DFT results

[vdW-DF2] rhombohedral Al7Pd2Y3 (space group R-3m): E_f = -0.7 eV per atom
[DFT-r2SCAN] tetragonal SnNiCaGe2 (space group I4mm) (remark: doubtful: it includes the strain energy of another functional's geometry): E_f = -0.4 eV per atom
[DFT-r2SCAN] monoclinic PdNi3Zr2HfAs4 (space group Pm): E_f = -0.8 eV per atom
[DFT-r2SCAN] monoclinic MoZr2HfN4 (space group P2/m): E_f = -1.5 eV per atom
[DFT-r2SCAN] tetragonal Al3Co2Mn (space group P4/mmm): E_f = -0.5 eV per atom
[PET-OMAD-S (machine-learned potential)] cubic Au3As (space group Pm-3m): E_f = 0.6 eV per atom
[DFT-r2SCAN] cubic InBa2AsO6 (space group Fm-3m): E_f = -2.3 eV per atom
[DFT (LDA)] rhombohedral Al2In3N2As3 (space group R3m) (remark: doubtful: it includes the strain energy of another functional's geometry): E_f = -0.2 eV per atom